Calculated properties

compound  symmetry  system  theory  result  measured
MgPt3O6  Cmmm  absolute temperature 300 K  DFT-r2SCAN  κ_L 30 W/mK; isotopically pure lattice thermal conductivity 31 W/mK; lattice thermal conductivity κ_L for 100 nm grains 14 W/mK; lattice thermal diffusivity 11 mm²/s; constant-volume heat capacity 2.67 MJ/(m³ K); heat-capacity-weighted relative anharmonic linewidth (% of phonon frequency) 0.96  -
ordered CaSe0.5S0.5  R-3m  absolute temperature 600 K  DFT-r2SCAN  κ_L 4.6 W/mK; isotopically pure lattice thermal conductivity 4.7 W/mK; lattice thermal conductivity κ_L for 100 nm grains 3.6 W/mK; lattice thermal diffusivity 2.8 mm²/s; constant-volume heat capacity 1.66 MJ/(m³ K); heat-capacity-weighted relative anharmonic linewidth (% of phonon frequency) 2.3  -
Y2Ti2O5Se2  I4/mmm  absolute temperature 600 K  DFT-r2SCAN  κ_L 3.0 W/mK; isotopically pure lattice thermal conductivity 3.1 W/mK; lattice thermal conductivity κ_L for 100 nm grains 2.7 W/mK; lattice thermal diffusivity 1.2 mm²/s; constant-volume heat capacity 2.48 MJ/(m³ K); heat-capacity-weighted relative anharmonic linewidth (% of phonon frequency) 7.6  -
FeTaO4  Pbcn  absolute temperature 300 K  r2SCAN+U  lattice thermal conductivity κ_L in the a direction 5.7 W/mK; phonon thermal conductivity along b 6.3 W/mK; κ_L,c 6.9 W/mK  -
Ba3AgSbO6  R-3c  at 300 K  DFT-r2SCAN  lattice thermal conductivity κ_L in the a direction 1.6 W/mK; phonon thermal conductivity along b 1.6 W/mK; κ_L,c 2.5 W/mK  -
Sr4PtTi3O12  P4/m  absolute temperature 300 K  DFT-r2SCAN  κ_L 3.7 W/mK; isotopically pure lattice thermal conductivity 3.7 W/mK; lattice thermal conductivity κ_L for 100 nm grains 3.5 W/mK; lattice thermal diffusivity 1.3 mm²/s; constant-volume heat capacity 2.75 MJ/(m³ K); heat-capacity-weighted relative anharmonic linewidth (% of phonon frequency) 4.1  -
KYO2  R-3m  absolute temperature 600 K  DFT-r2SCAN  lattice thermal conductivity κ_L in the a direction 5.0 W/mK; phonon thermal conductivity along b 5.0 W/mK; κ_L,c 2.3 W/mK  -
BaMgSe2  Pnma  absolute temperature 300 K  r2SCAN+rVV10  lattice thermal conductivity κ_L in the a direction 1.2 W/mK; phonon thermal conductivity along b 1.8 W/mK; κ_L,c 0.91 W/mK  -
rhombohedral BiI3  R-3  absolute temperature 300 K  r2SCAN+rVV10  κ_L 0.51 W/mK; isotopically pure lattice thermal conductivity 0.51 W/mK; lattice thermal conductivity κ_L for 100 nm grains 0.43 W/mK; lattice thermal diffusivity 0.53 mm²/s; constant-volume heat capacity 0.95 MJ/(m³ K); heat-capacity-weighted relative anharmonic linewidth (% of phonon frequency) 3.8  -
CdO  P63mc  at 300 K  DFT-r2SCAN  κ_L 10 W/mK; isotopically pure lattice thermal conductivity 10 W/mK; lattice thermal conductivity κ_L for 100 nm grains 7.3 W/mK; lattice thermal diffusivity 4.6 mm²/s; constant-volume heat capacity 2.17 MJ/(m³ K); heat-capacity-weighted relative anharmonic linewidth (% of phonon frequency) 1.2  -
β-MnO2  -  absolute temperature 300 K  r2SCAN+U  κ_L 64 W/mK; isotopically pure lattice thermal conductivity 64 W/mK; lattice thermal conductivity κ_L for 100 nm grains 34 W/mK; lattice thermal diffusivity 21 mm²/s; constant-volume heat capacity 3.08 MJ/(m³ K); heat-capacity-weighted relative anharmonic linewidth (% of phonon frequency) 0.60  MnO2 (α, I4/m): thermal conductivity = 0.65 W/(m K) (300 K, n-type, hydrothermally synthesized sample)
LaAu2O4  C2/c  at 300 K  DFT-r2SCAN  κ_L 7.9 W/mK; isotopically pure lattice thermal conductivity 7.9 W/mK; lattice thermal conductivity κ_L for 100 nm grains 5.0 W/mK; lattice thermal diffusivity 3.2 mm²/s; constant-volume heat capacity 2.45 MJ/(m³ K); heat-capacity-weighted relative anharmonic linewidth (% of phonon frequency) 2.0  -
Li2ZnGeO4  Pc  absolute temperature 300 K  DFT-r2SCAN  lattice thermal conductivity κ_L in the a direction 15 W/mK; phonon thermal conductivity along b 13 W/mK; κ_L,c 13 W/mK  -
Cu2MgSiTe3S  Cm  absolute temperature 300 K  r2SCAN+rVV10  lattice thermal conductivity κ_L in the a direction 5.1 W/mK; phonon thermal conductivity along b 4.6 W/mK; κ_L,c 4.6 W/mK  -
Zn2V3O8  P1  at 300 K  r2SCAN+U  κ_L 8.1 W/mK; isotopically pure lattice thermal conductivity 8.1 W/mK; lattice thermal conductivity κ_L for 100 nm grains 4.4 W/mK; lattice thermal diffusivity 2.8 mm²/s; constant-volume heat capacity 2.85 MJ/(m³ K); heat-capacity-weighted relative anharmonic linewidth (% of phonon frequency) 2.9  -
NaAlSi2O6 jadeite  -  absolute temperature 600 K  DFT-r2SCAN  κ_L 4.7 W/mK; isotopically pure lattice thermal conductivity 4.7 W/mK; lattice thermal conductivity κ_L for 100 nm grains 4.0 W/mK; lattice thermal diffusivity 1.3 mm²/s; constant-volume heat capacity 3.56 MJ/(m³ K); heat-capacity-weighted relative anharmonic linewidth (% of phonon frequency) 3.1  -
ReAlGe  I4mm  at 600 K  DFT-r2SCAN  κ_L 9.6 W/mK; isotopically pure lattice thermal conductivity 9.8 W/mK; lattice thermal conductivity κ_L for 100 nm grains 7.2 W/mK; lattice thermal diffusivity 3.4 mm²/s; constant-volume heat capacity 2.83 MJ/(m³ K); heat-capacity-weighted relative anharmonic linewidth (% of phonon frequency) 1.3  -
layered hexagonal MgMoN2  -  absolute temperature 300 K  DFT-r2SCAN  lattice thermal conductivity κ_L in the a direction 67 W/mK; phonon thermal conductivity along b 67 W/mK; κ_L,c 30 W/mK  -
AuAlS2  R-3m  absolute temperature 600 K  DFT-r2SCAN  lattice thermal conductivity κ_L in the a direction 6.3 W/mK; phonon thermal conductivity along b 6.3 W/mK; κ_L,c 8.3 W/mK  -
Sr3Ga2O6  I4/mmm  absolute temperature 600 K  DFT-r2SCAN  lattice thermal conductivity κ_L in the a direction 3.3 W/mK; phonon thermal conductivity along b 3.3 W/mK; κ_L,c 2.5 W/mK  -
Sc3CrO6  R-3  at 600 K  r2SCAN+U  κ_L 8.6 W/mK; isotopically pure lattice thermal conductivity 8.6 W/mK; lattice thermal conductivity κ_L for 100 nm grains 6.4 W/mK; lattice thermal diffusivity 2.6 mm²/s; constant-volume heat capacity 3.36 MJ/(m³ K); heat-capacity-weighted relative anharmonic linewidth (% of phonon frequency) 2.3  -
MgCd2Te3  Cc  absolute temperature 300 K  r2SCAN+rVV10  lattice thermal conductivity κ_L in the a direction 3.6 W/mK; phonon thermal conductivity along b 3.3 W/mK; κ_L,c 3.5 W/mK  -
CsDyS2  P63/mmc  at 300 K  r2SCAN+rVV10  lattice thermal conductivity κ_L in the a direction 4.8 W/mK; phonon thermal conductivity along b 4.8 W/mK; κ_L,c 2.6 W/mK  -
EuBi2O4I  P4/mmm  at 600 K  DFT-r2SCAN  κ_L 3.0 W/mK; isotopically pure lattice thermal conductivity 3.0 W/mK; lattice thermal conductivity κ_L for 100 nm grains 2.6 W/mK; lattice thermal diffusivity 1.4 mm²/s; constant-volume heat capacity 2.11 MJ/(m³ K); heat-capacity-weighted relative anharmonic linewidth (% of phonon frequency) 5.8  -